Task: estimate the r2SCAN result for B₇N₅P₂ (I4̄m2).
Answer: unit cell volume 206.9 Å³, number of formula units Z 2 and volume per atom 7.389 Å³

Task: estimate the PET-OMAD-S+D3(BJ) (machine-learned potential) result for Hf₂ZrS₆ (P3̄1m).
Answer: unit cell volume 182.8 Å³, number of formula units Z 1 and volume per atom 20.31 Å³

Q: What does PBEsol give for ScTiZr₆ (P6̄m2)?
A: The unit cell volume (Z = 1) is 173.9 Å³.

Task: estimate the TM result for Hf₂ZrMoSi₂ (Fmm2).
Answer: unit cell volume (24 atoms) 414.6 Å³

Task: estimate the r2SCAN result for TbHfON (R3m).
Answer: unit cell volume (hexagonal axes) 155.2 Å³ and number of formula units Z 3

Q: What does LDA give for SrMg₃SiN₄ (I4₁/a)?
A: The unit cell volume is 1738 Å³ and the number of atoms in the cell is 144.

Q: What does PBEsol give for PtCo₃Ni (Cm)?
A: The unit cell volume is 116.4 Å³ and the number of formula units Z is 2.

Q: What does r2SCAN give for Sc₄V₂Ge₃C₃ (C2/c)?
A: The unit cell volume is 698.4 Å³, the number of formula units Z is 4 and the volume per atom is 14.55 Å³.